First-principles data

Task: estimate the optB86b-vdW result for paraelectric antimony sulphoiodide.
Answer: elastic constant C33 30.6 GPa and elastic constant C44 22.0 GPa

Task: estimate the RPBE result for magnetite (Fe3O4) [Fd-3m].
Answer: elastic constant C33 212 GPa, elastic constant C44 56.7 GPa and elastic constant C66 56.7 GPa
Experimentally, it has a C44 of 95.5 GPa (magnetite, spinel, single crystal, 298 K).

Task: estimate the DFT-LDA result for PtMn₃N [P4̄m2, no. 115].
Answer: elastic constant C33 367.4 GPa, elastic constant C44 110.1 GPa, largest spin moment on one atom 1.950 μB, magnetocrystalline anisotropy (positive for an easy axis) -0.155 meV/atom, magnetocrystalline anisotropy per volume (positive for an easy axis) -2.340 MJ/m³ and orbital moment of the most magnetic element 0.036 μB

Task: estimate the DFT (PBEsol) result for Zn₂TaTi₃C₂ [P3m1, no. 156].
Answer: elastic constant C33 227.9 GPa, elastic constant C44 57.19 GPa, Poisson's ratio (Hill average) 0.269, longitudinal speed of sound in a polycrystal 5.855 km/s, transverse speed of sound in a polycrystal 3.293 km/s and elastic Debye temperature 457.4 K